[r²SCAN+rVV10] RhTl in Pm-3m, No. 221: cell volume (2 atoms) = 35.04 Å³
[HSE06] NiIr7 in Fm-3m, No. 225: cell volume (32 atoms) = 440.1 Å³